Calculations on SrHfIr2Al (I-4m2, tetragonal) with SevenNet-0 (machine-learned potential) yield a unit cell volume of 210.7 Å³, a number of atoms in the cell of 10 and a volume per atom of 21.07 Å³.
Calculations on ZrCuGa5 (P4/mmm, tetragonal) with mBEEF yield a unit cell volume (Z = 1) of 115.5 Å³.